Simulation summary

Within r²SCAN, rhombohedral AcCu3Te3 (space group R-3) is found to have a mass per unit volume of 7.12 g cm⁻³, a signed distance to the hull of all other phases (positive above) of 95 meV per atom and a cohesive energy of the solid of 3.80 eV per atom.
Na4Tl15Te20 (space group I4) was studied in r²SCAN, where its mass per unit volume equals 7.16 g cm⁻³, its signed distance to the hull of all other phases (positive above) equals 61 meV per atom, its cohesive energy of the solid equals 2.42 eV per atom and its D(E_F) equals 0.28 per eV per atom.
Within PBE, ScNbGa (space group P4/nmm) is found to have a mass per unit volume of 5.88 g cm⁻³, a signed distance to the hull of all other phases (positive above) of -1 meV per atom, a cohesive energy of the solid of 5.00 eV per atom and a D(E_F) of 0.53 per eV per atom.
Within r²SCAN+rVV10, tetragonal Cs2TiGa2As4 (space group P4_2/mcm) is found to have a mass per unit volume of 4.91 g cm⁻³, a signed distance to the hull of all other phases (positive above) of 7 meV per atom and a cohesive energy of the solid of 3.45 eV per atom.